Calculated properties

Crystal; Space group; Method; Energy of formation [eV per atom]
Pt4TiCa2Si3; P-4m2; DFT (r2SCAN); -1.03